DFT results

| crystal | space group | method | remark | result |
|---|---|---|---|---|
| intermetallic Sc₂NiCu | Fm-3m, cubic | r²SCAN | - | unit cell volume 259.8 Å³; number of formula units Z 4 |
| scandium indium aluminum nitride (ScInAl₂N₄) | P4/mmm, tetragonal | PET-MAD-S 1.6 (machine-learned potential) | - | unit cell volume 82.49 Å³; number of atoms in the cell 8; volume per atom 10.31 Å³ |
| V₄GaGeC₂ | P-6m2, hexagonal | AM05 | - | unit cell volume 92.99 Å³; number of formula units Z 1 |
| intermetallic HfPtZn | Cmcm, orthorhombic | HSE | - | unit cell volume (Z = 4) 206.4 Å³ |
| Mg3ZnSeTe3 | R3m | r²SCAN | - | unit cell volume (hexagonal axes) 732.2 Å³; number of formula units Z 3; volume per atom 30.51 Å³ |
| Cu₃AsSeS₃ | Aem2, orthorhombic | GGA-PBEsol | - | unit cell volume 598.8 Å³; number of formula units Z 4; volume per atom 18.71 Å³ |
| potassium sodium ruthenium arsenide (KNaRu₃As₃) | P4mm, tetragonal | GGA-PBEsol | - | unit cell volume (16 atoms) 322.1 Å³ |
| intermetallic VFeCoAg | Pmmm, orthorhombic | GGA-PBEsol | doubtful | unit cell volume (Z = 1) 49.46 Å³ |
| La5Pb3 | P63/mcm | r²SCAN | - | unit cell volume (Z = 2) 567.7 Å³; volume per atom 35.48 Å³ |
| indium gallium aluminum nitride (In₂GaAlN₄) | Cm, monoclinic | GGA-PBEsol | - | unit cell volume 210.2 Å³; number of formula units Z 2 |
| manganese iron copper germanide (MnFeCuGe₂) | Pmma, orthorhombic | r²SCAN | - | unit cell volume (10 atoms) 138.9 Å³; volume per atom 13.89 Å³ |
| intermetallic BaIr₂ | P6/mmm, hexagonal | r2SCAN+rVV10 | - | unit cell volume 76.56 Å³; number of atoms in the cell 3; volume per atom 25.52 Å³ |
| cadmium zinc oxide (CdZn₂O₃) | Cmc2₁, orthorhombic | GGA-PBEsol | - | unit cell volume (24 atoms) 314.3 Å³ |
| intermetallic Fe₂AgMg₃ | P4/mmm, tetragonal | HSE | doubtful | unit cell volume 103.6 Å³; number of atoms in the cell 6; volume per atom 17.27 Å³ |
| intermetallic Ta₁₀W₈CoRu | I4/mmm, tetragonal | r2SCAN+rVV10 | - | unit cell volume 652.8 Å³; number of atoms in the cell 40 |
| Sn₄TeSe₃ | Pm, monoclinic | vdW-DF-cx | - | unit cell volume 220.4 Å³; number of formula units Z 1 |
| barium vanadium nitride (BaVN₂) | P4/nmm, tetragonal | r2SCAN+rVV10 | - | unit cell volume 119.7 Å³; number of atoms in the cell 8 |
| rubidium tin bromide (RbSn₂Br₅) | I4/mcm, tetragonal | HSE06+D3 | - | unit cell volume (Z = 4) 984.6 Å³; volume per atom 30.77 Å³ |
| yttrium copper zinc germanide (Y₂Cu₄ZnGe₃) | P-4m2, tetragonal | r²SCAN | - | unit cell volume (Z = 1) 165.3 Å³ |
| LaCdPO | R-3m | MACE-MPA-0 (machine-learned potential) | - | unit cell volume (hexagonal axes, 24 atoms) 489.4 Å³ |
| Rn | Im-3m, cubic | HSE06+D3 | - | unit cell volume 153.7 Å³; number of atoms in the cell 2 |
| HgB₂Se₂ | P-3m1, trigonal | r2SCAN+rVV10 | - | unit cell volume (5 atoms) 93.10 Å³; volume per atom 18.62 Å³ |
| intermetallic LaLuZrGa₂ | I-4m2, tetragonal | AM05 | - | unit cell volume 240.4 Å³; number of atoms in the cell 10 |
| scandium copper hafnium sulfide (ScCuHfS₄) | Imma, orthorhombic | r²SCAN | - | unit cell volume (Z = 4) 560.7 Å³ |